Simulation summary

- rhombohedral IrPd₂AgO₆ (R3): optB86b-vdW unit cell volume (hexagonal axes) 355.2 Å³, number of formula units Z 3
- tetragonal titanium disulfide (I4₁/amd): DFT-PBEsol unit cell volume (Z = 4) 225.9 Å³, volume per atom 18.82 Å³